{"formula": "YZnAl4", "sg": "Cmcm", "xc": "r²SCAN", "unscreened plasma energy of the conduction electrons [eV]": 4.55, "lowest of the three principal unscreened plasma energies [eV]": 4.07, "lowest volume plasmon energy E_p [eV]": 14.48, "localised surface plasmon Q factor (−ε_1/ε_2) for 633 nm light": 0.26, "solar absorptance of an opaque sample [%]": 30, "light transmittance τ_v of a 10 nm layer [%]": 13}
{"formula": "Mn₂PS₆", "sg": "P-31m", "xc": "r2SCAN+rVV10", "antiferromagnetic ordering temperature [K]": 479, "magnetic transition temperature (MFA) [K]": 855, "Curie–Weiss temperature [K]": 855, "magnon band width [meV]": 290}
{"formula": "HfNi₃", "sg": "P6₃/mmc", "xc": "r²SCAN", "unscreened plasma energy of the conduction electrons [eV]": 2.45, "lowest of the three principal unscreened plasma energies [eV]": 2.18, "lowest volume plasmon energy E_p [eV]": 10.63, "solar absorptance of an opaque sample [%]": 41, "light transmittance τ_v of a 10 nm layer [%]": 15, "width of the energy range where the principal components of Re ε differ in sign [eV]": 0.00}
{"formula": "Ca₂RhAl₃", "sg": "R-3m", "xc": "TM", "average volume per atom [Å³/atom]": 19.3}
{"formula": "K₂U₃O₈(IO₃)₄(0 1 1) surface", "sg": "P-1", "xc": "r²SCAN", "valence band maximum below the vacuum level [eV]": 5.60}
{"formula": "LaAgAuSn", "sg": "F-43m", "xc": "r²SCAN", "electronic density of states at the Fermi level N(E_F) [per eV per atom]": 0.41}
{"formula": "Ca₅MnO₆", "sg": "C2/m", "xc": "HSE", "computed band-gap energy [eV]": 4.44}
{"formula": "La₅In₂Si₂", "sg": "Cmce", "xc": "r²SCAN", "nearest-neighbour Si–Si distance [Å]": 2.47, "nearest-neighbour La–Si distance [Å]": 3.18, "nearest-neighbour La–In distance [Å]": 3.29}